r²SCAN predicts that Ba2Pt6GeSb in R-3m has a density of states at the Fermi level with spin-orbit coupling of 0.40 per eV per atom.
r2SCAN+rVV10 predicts that SrBiF6 in R-3m has a density of states at the Fermi level with spin-orbit coupling of 0.15 per eV per atom.
r²SCAN gives Pt5TlP in P4/mmm a density of states at the Fermi level with spin-orbit coupling of 0.20 per eV per atom.
r²SCAN predicts that MgAu5Al in P4/mmm has a density of states at the Fermi level with spin-orbit coupling of 0.30 per eV per atom.